Calculated properties

- Zn2BeO3 (space group Imm2, #44), Zn monovacancy (V_Zn): r²SCAN with HSE06 band edges (-2/-1) level relative to the valence band maximum 1.76 eV, (-2/-1) level's depth below the conduction band minimum 1.81 eV
- HfZrO4 (space group Pc), La on Hf's site next to Sc on Hf's site, an ordered alloy: PBE0 (remark: the host may rearrange around La_Hf–Sc_Hf(+2); the host may rearrange around La_Hf–Sc_Hf(+1)) (+1/+2) level relative to the valence band maximum 0.83 eV
- 4H-silicon carbide, defect pair of a substitutional B impurity at the C site and a substitutional P impurity at the C site (B_C–P_C): DFT (r2SCAN) (0/+1) level relative to the valence band maximum 0.13 eV
- Ag2ZnSnTe4 (space group I-4, #82), Ag monovacancy (V_Ag), crystallographic site 2a located at 0, 0, 0: DD-RSH-CAM (-1/0) level relative to the valence band maximum 0.04 eV, (-1/0) level's depth below the conduction band minimum 1.04 eV